When Li3PuTi2S6 (C2/m) is calculated with r2SCAN, the conventional cell volume is 431.8 Å³ and the number of atoms in the cell is 24.
When LiTmIn₂Cl₆ (P2₁/c) is calculated with r²SCAN+rVV10, the unit cell volume (20 atoms) is 511.6 Å³.
We ran r2SCAN on Li₃CrMnP₂ (Pmm2) and found that its unit cell volume is 101.1 Å³ and its number of atoms in the cell is 7.
We ran PBE on chalcopyrite magnesium silicon phosphide (I-42d) and found that its volume of the conventional unit cell (Z = 4) is 338.5 Å³.
When TaMoN2 (Pmn21) is calculated with rMS-RPBEl, the conventional cell volume (8 atoms) is 99.55 Å³ and the volume per atom is 12.44 Å³.
When Pd₂Ga₃ (P-3m1) is calculated with r2SCAN, the unit cell volume (5 atoms) is 81.10 Å³.
When Si₇C (P-43m) is calculated with PBE, the unit cell volume (Z = 1) is 140.8 Å³ and the volume per atom is 17.59 Å³.
When Mg₂PbZnSe₄ (Pm) is calculated with LDA, the cell volume V (Z = 1) is 204.7 Å³ and the volume per atom is 25.59 Å³.
We ran r2SCAN on Sr₂MgGa₄Sn₃ (P-4m2) and found that its unit cell volume (10 atoms) is 256.8 Å³.
When Zn₃₅VO₃₆ (P3m1) is calculated with r2SCAN, the unit cell volume is 854.6 Å³, the number of formula units Z is 1 and the volume per atom is 11.87 Å³.
When Rb₂TlAlCl₆ (P4/mmm) is calculated with r2SCAN, the unit-cell volume is 317.9 Å³ and the number of atoms in the cell is 10.
When ZnSiN2 (R3m) is calculated with PBE, the volume of the conventional unit cell (hexagonal axes) is 129.0 Å³ and the number of atoms in the cell is 12.
When Sr₃Au₂ (R-3) is calculated with PET-OMat-S (machine-learned potential), the volume of the unit cell (hexagonal axes, 45 atoms) is 1525 Å³.
We ran r²SCAN+rVV10 on Au2ZrOSe4 (Pm) and found that its cell volume V is 198.1 Å³ and its number of atoms in the cell is 8.
We ran r2SCAN on PmMg9Cd6Bi11 (P1) and found that its cell volume is 857.0 Å³, its number of atoms in the cell is 27 and its volume per atom is 31.74 Å³.
We ran r2SCAN on Sc₆Si₂Bi (Immm) and found that its volume of the conventional unit cell (Z = 4) is 778.0 Å³ and its volume per atom is 21.61 Å³.
We ran LDA on LuNi₄Au (F-43m) and found that its volume of the unit cell is 307.0 Å³ and its number of formula units Z is 4.
When MoPt₂ (Immm) is calculated with PBE, the volume of the conventional unit cell (Z = 2) is 92.29 Å³.
When LaNiAu (P2₁/c) is calculated with r2SCAN, the unit cell volume is 247.4 Å³ and the number of atoms in the cell is 12.
We ran PBE on TiMoAs₄ (Cm) and found that its volume of the unit cell (Z = 2) is 209.5 Å³.
We ran RPBE on Pd2ZrIn (Fm-3m) and found that its volume of the unit cell is 298.2 Å³, its number of formula units Z is 4 and its volume per atom is 18.64 Å³.
We ran optB86b-vdW on Sc2CBr2 (R-3m) and found that its unit cell volume (hexagonal axes, Z = 3) is 296.6 Å³ and its volume per atom is 19.77 Å³.
When CaBeSiO4 (P63) is calculated with r2SCAN, the unit cell volume is 464.9 Å³ and the number of atoms in the cell is 42.
When TiNbS (P4/nmm) is calculated with r2SCAN, the unit cell volume is 103.1 Å³ and the number of formula units Z is 2.
We ran PW91 on yttrium tantalate (P-4m2) and found that its unit cell volume is 69.97 Å³ and its number of atoms in the cell is 6.
When Ti₂N₂O (C2/m) is calculated with r²SCAN+D3(BJ), the unit cell volume (Z = 4) is 215.1 Å³ and the volume per atom is 10.75 Å³.
We ran AM05 on Ag₂In₂GeSe₆ (Cc) and found that its cell volume V is 1158 Å³, its number of atoms in the cell is 44 and its volume per atom is 26.31 Å³.
We ran PET-MAD-S 1.6 (machine-learned potential) on Ti2HfMoC4 (P2/m) and found that its volume of the unit cell (Z = 1) is 85.74 Å³ and its volume per atom is 10.72 Å³.
When BeSnSb2 (I-42d) is calculated with PBEsol, the unit-cell volume is 442.5 Å³ and the number of formula units Z is 4.
We ran B3LYP on K₃GdF₆ (P2₁/c) and found that its cell volume is 395.8 Å³ and its number of atoms in the cell is 20.
We ran MACE-MPA-0 (machine-learned potential) on Zn₄SSeTe₂ (Pm) and found that its volume of the conventional unit cell (8 atoms) is 205.6 Å³.
When MnGe₃S₂Te₂ (R-3m) is calculated with r2SCAN, the unit cell volume (hexagonal axes, Z = 3) is 539.7 Å³.